* CaIrSi2 (Cmcm): DFT-r2SCAN ε2^inter(3 eV) 8.5, ε2^inter(5 eV) 7.2
* BaPt2In9 (P6/mmm): DFT-r2SCAN ε2^inter(3 eV) 11, ε2^inter(5 eV) 4.7
* VCrCoGa (F-43m): DFT-r2SCAN ε2^inter(0.5 eV) 22, ε2^inter(0.75 eV) 29, ε2^inter(1 eV) 17, ε2^inter(1.25 eV) 14, ε2^inter(1.5 eV) 16, ε2^inter(2 eV) 28
* Ti4Mn3Ru (Pmmm): DFT-r2SCAN ε2^inter(3 eV) 21, ε2^inter(5 eV) 12
* Nb3SiB (Cmcm): DFT-r2SCAN ε2^inter(0.5 eV) 56, ε2^inter(0.75 eV) 44, ε2^inter(1 eV) 42, ε2^inter(1.25 eV) 34, ε2^inter(1.5 eV) 27, ε2^inter(2 eV) 21
* BaAuZn2 (R3m): DFT-r2SCAN ε2^inter(3 eV) 5.1, ε2^inter(5 eV) 4.2
* B2 PdIn: DFT-r2SCAN ε2^inter(3 eV) 8.7, ε2^inter(5 eV) 6.8
* Lu5Sn3 (P6_3/mcm): DFT-r2SCAN ε2^inter(0.5 eV) 25, ε2^inter(0.75 eV) 21, ε2^inter(1 eV) 23, ε2^inter(1.25 eV) 20, ε2^inter(1.5 eV) 17, ε2^inter(2 eV) 23
* Cu2FeAl (P4/mmm): DFT-r2SCAN ε2^inter(0.5 eV) 45, ε2^inter(0.75 eV) 46, ε2^inter(1 eV) 37, ε2^inter(1.25 eV) 26, ε2^inter(1.5 eV) 36, ε2^inter(2 eV) 27
* CaLaPdZn (F-43m): DFT-r2SCAN ε2^inter(3 eV) 8.0, ε2^inter(5 eV) 11
* TbOs2Si2 (I4/mmm): DFT-r2SCAN ε2^inter(3 eV) 11, ε2^inter(5 eV) 11
* Pd5Cu3 (Cmmm): DFT-r2SCAN ε2^inter(0.5 eV) 54, ε2^inter(0.75 eV) 38, ε2^inter(1 eV) 33, ε2^inter(1.25 eV) 28, ε2^inter(1.5 eV) 24, ε2^inter(2 eV) 17
* Nb4InC2Bi (P-6m2): DFT-r2SCAN ε2^inter(3 eV) 17, ε2^inter(5 eV) 12
* MnFe2B4 (Immm): DFT-r2SCAN ε2^inter(0.5 eV) 53, ε2^inter(0.75 eV) 41, ε2^inter(1 eV) 31, ε2^inter(1.25 eV) 25, ε2^inter(1.5 eV) 26, ε2^inter(2 eV) 24
* Hf2CN (R-3m): DFT-r2SCAN ε2^inter(0.5 eV) 2.0, ε2^inter(0.75 eV) 0.74, ε2^inter(1 eV) 5.2, ε2^inter(1.25 eV) 2.5, ε2^inter(1.5 eV) 1.5, ε2^inter(2 eV) 3.0
* Au3SiBi (Imma): DFT-r2SCAN ε2^inter(3 eV) 12, ε2^inter(5 eV) 5.7